Computed values

- Li2MnSnSe4 in I-4, -3% (001) biaxial strain: SevenNet-l3i5 (machine-learned potential) highest Gamma-point phonon wavenumber of the calculated cell 336.2 1/cm, energy relative to the unstrained structure 4.900 meV per atom, mean in-plane stress (negative in compression) -1.024 GPa
- La2Pb2SO3Cl2 in Pm: r2SCAN meta-GGA highest Gamma-point phonon wavenumber of the calculated cell 451.7 1/cm
- InAl3AsPSb2 in Cm: HSE06 hybrid DFT highest Gamma-point phonon wavenumber of the calculated cell 381.5 1/cm, excess enthalpy over a mechanical mixture of Cm InAl3As2Sb2 and Cm InAl3P2Sb2 6.386 meV per atom
- CaIn2Te3S in C2: PET-MAD-S 1.6+D3(BJ) (machine-learned potential) highest Gamma-point phonon wavenumber of the calculated cell 302.7 1/cm
- SrO in P6_3/mmc: r2SCAN meta-GGA highest Gamma-point phonon wavenumber of the calculated cell 479.8 1/cm
- CsRb4ICl4 in Imm2: r2SCAN meta-GGA highest Gamma-point phonon wavenumber of the calculated cell 145.8 1/cm, excess enthalpy over a mechanical mixture of Immm CsRb4I5 and Immm CsRb4Cl5 16.29 meV per atom
- NbMo in Imma: PET-MAD-S 1.6 (machine-learned potential) highest Gamma-point phonon wavenumber of the calculated cell 205.2 1/cm
- MgS2 in R-3m: PET-MAD-S 1.6 (machine-learned potential) highest Gamma-point phonon wavenumber of the calculated cell 508.5 1/cm